Calculated properties

Q: What does r²SCAN give for hexagonal Zn3YN3 (space group P63/mmc)?
A: The mean phonon frequency (Y) is 192 cm-1, the mean phonon frequency (Zn) is 167 cm-1 and the mean phonon frequency (N) is 470 cm-1.

Q: What does r²SCAN give for cubic ZnNiCoNb (space group F-43m)?
A: The Curie temperature is 192 K, the mean field temperature is 209 K, the Curie Weiss temperature is 209 K and the magnon bandwidth is 77 meV.

Q: What does r²SCAN give for Sn3W(PO4)6 (space group R3)?
A: The bulk over shear modulus is 1.44, the longitudinal sound speed is 5.34 km/s, the transverse sound speed is 3.21 km/s, the mean sound speed is 3.55 km/s, the Debye temperature is 441 K and the minimum lattice thermal conductivity is 1.1 W/(m K).

Task: estimate the PBEsol result for the monoclinic Bi2Rh (010) surface (10.2 Å slab).
Answer: surface energy 0.85 J/m2

Q: What does PBEsol give for Hf3Zr3GeSi2 (space group P-62m)?
A: The density of states within about 0.2 eV of the Fermi level is 0.602 states/eV per atom, the shear modulus (Hill average) is 74.56 GPa, the Young's modulus (Hill average) is 189.6 GPa, the elastic constant C11 is 237.0 GPa, the elastic constant C12 is 89.14 GPa and the elastic constant C13 is 100.6 GPa.

Q: What does r²SCAN give for rhombohedral Au4MgSc2Y (space group R-3m)?
A: The interband ε2 (0.5 eV) is 98, the interband ε2 (0.75 eV) is 82, the interband ε2 (1 eV) is 45, the interband ε2 (1.25 eV) is 22, the interband ε2 (1.5 eV) is 14 and the interband ε2 (2 eV) is 10.

Q: What does OFR2 give for rhombohedral Pt2PdCoSe6 (space group R-3)?
A: The density of states within about 0.4 eV of the Fermi level is 0.413 states/eV per atom and the energy of mixing from CoPd3Se6 and CoPt3Se6 in the R-3 structure is -47.80 meV/atom.

Measurements on EuF3 (Pnma) find a formation enthalpy of -1619.2 kJ/mol, or -4.1955 eV/atom (orthorhombic, 298 K).
Q: What does HSEsol give for orthorhombic europium(III) fluoride?
A: The energy of formation is -3.94 eV/atom.

Q: What does r²SCAN give for Mn2Al3 (space group I4/mmm)?
A: The volume is 14.2 Å³/atom.

Q: What does r²SCAN with HSE06 band edges give for K at the Ba position (K(Ba)) in rhombohedral Ba2NH (barium nitride hydride) (space group R-3m) (in the growth regime where the defect forms most readily)?
A: The formation energy with Fermi level at valence band top (charge 0) is 1.40 eV and the formation energy with Fermi level at valence band top (charge -1) is 2.03 eV.

Task: estimate the r²SCAN+SOC result for monoclinic IrNi2 (space group Cm).
Answer: spin magnetisation 0.73 T

Task: estimate the r²SCAN+rVV10 with HSE06 band edges result for the tetragonal SrWO4(112)/triclinic HfZrO4(001) [baddeleyite (001)] heterojunction.
Answer: valence offset (film less substrate) -0.375 eV and conduction offset (film less substrate) 0.206 eV

Task: estimate the r²SCAN+rVV10 result for amorphous Ta50Nb30Bi20 oxide (remark: a learned potential made the glass; this method failed its lab check; its conductivities tend to be low).
Answer: Allen-Feldman thermal conductivity (600 K) 0.720 W/(m K)

Q: What does r²SCAN give for PdAgZn4 (space group C2/m)?
A: The elastic constant (C44) is 69.8 GPa, the elastic constant (C55) is 48.6 GPa, the elastic constant (C66) is 76.3 GPa, the elastic constant (C15) is -17.3 GPa, the elastic constant (C25) is -2.8 GPa and the elastic constant (C35) is 22.4 GPa.

Q: What does r²SCAN+U give for triclinic MnCoTl2Cl6 (space group P-1)?
A: The band centre from the valence band top (filled shells, Mn 3d) is -2.53 eV, the electrons per atom (filled shells, Cl 3p) is 5.6 and the band centre from the valence band top (filled shells, Cl 3p) is -1.81 eV.

Task: estimate the r²SCAN+SOC result for positive charge carriers (holes) in monoclinic PbGeP2O8 (space group C2/c).
Answer: highest power factor over relaxation time (300 K) 6.1 ×10¹⁰ W/(m K² s), highest power factor over relaxation time (600 K) 11 ×10¹⁰ W/(m K² s) and highest power factor over relaxation time (900 K) 14 ×10¹⁰ W/(m K² s)

Q: What does r²SCAN give for monoclinic Zn4Cu2Pd3 (space group C2/m)?
A: The reflectance (450 nm) is 51 %, the reflectance (550 nm) is 64 %, the reflectance (633 nm) is 74 % and the reflectance (650 nm) is 76 %.

Task: estimate the r²SCAN+rVV10 result for orthorhombic Bi3AuBa (space group Pmn21).
Answer: wavelength (dip in reflectance) 480 nm and reflectance (dip in reflectance) 49 %

Q: What does r²SCAN give for orthorhombic Sc2W3O12 (scandium tungstate) (space group Pbcn)?
A: The electron density of states mass is 2.9 m_e, the effective density of conduction states at 300 K is 1.3e+20 per cm³, the distance to the next conduction band is 0.00 eV, the hole mass is 6.8 m_e, the hole density of states mass is 6.4 m_e and the effective density of valence states at 300 K is 4.1e+20 per cm³.

Task: estimate the HSE06 result for trigonal Mg2SrH6 (space group P-31m).
Answer: lowest optical phonon at the zone centre (negative if imaginary) 116.1 cm⁻¹

Task: estimate the r²SCAN result for tetragonal Ru5MnV4 (space group P4/mmm).
Answer: interband ε2 (3 eV) 32 and interband ε2 (5 eV) 12

Task: estimate the r²SCAN+D3(BJ) result for La at the Y position (La(Y)) in rhombohedral MoY6O12 (space group R-3) (1 in every 12 substituted).
Answer: theoretical widest gap near the Fermi level 2.529 eV and theoretical gap between filled and empty levels 2.529 eV

Q: What does r²SCAN give for Hf2O(PO4)2 (space group Cmce)?
A: The bulk over shear modulus is 2.34, the longitudinal sound speed is 6.93 km/s, the transverse sound speed is 3.61 km/s, the mean sound speed is 4.04 km/s, the Debye temperature is 511 K and the minimum lattice thermal conductivity is 1.4 W/(m K).

Q: What does r²SCAN give for monoclinic Sn2Mg3La2 (space group C2/m)?
A: The reflectance (450 nm) is 52 %, the reflectance (550 nm) is 53 %, the reflectance (633 nm) is 54 % and the reflectance (650 nm) is 54 %.

Task: estimate the r²SCAN+U result for Mn2NbO6 (space group P42nm).
Answer: largest atomic moment 3.27 μB, magnetisation 0.86 T and lead of parallel spins over the best other order 10 meV per magnetic atom

Task: estimate the r²SCAN result for BaCaPd4Zn4 (space group Cmmm).
Answer: energy of formation -0.53 eV/atom

Task: estimate the PBEsol result for rhombohedral ordered ZnS0.8Se0.2 (space group R3m) (remark: without LO-TO splitting).
Answer: top optical phonon 335 cm-1

Task: estimate the r²SCAN result for tetragonal Co2CaGeP (space group I4mm).
Answer: log moment slope with log volume 3.64 and hydrostatic bulk modulus 98.1 GPa

Q: What does r²SCAN give for tetragonal Rh3Ti2Y (space group P4/mmm)?
A: The colour CIELAB (L*) is 75, the colour CIELAB (a*) is 1, the colour CIELAB (b*) is 2 and the colour CIELAB (C*) is 2.

Q: What does r²SCAN+U give for tetragonal NiMgCuF6 (space group P42nm)?
A: The field gradient Vzz (Cu) is 31.4 ×10²¹ V/m², the field gradient's asymmetry (Cu) is 0.21, the quadrupole coupling size (Cu) is 167 MHz, the highest NQR line (Cu) is 84.2 MHz, the field gradient Vzz (Mg) is -1.02 ×10²¹ V/m² and the field gradient's asymmetry (Mg) is 0.88.

Q: What does HSE06 give for rhombohedral Cs3Tl2Cl9 (cesium nonachlorodithallate(III)) (space group R-3c)?
A: The theoretical least direct gap is 3.40 eV, the theoretical band gap with spin-orbit coupling is 3.38 eV and the theoretical least direct gap with spin-orbit coupling is 3.38 eV.

Q: What does PBEsol give for the (010) surface of Cs4RuO4 (space group C2/m) (6.6 Å film)?
A: The surface electron affinity is 0.84 eV.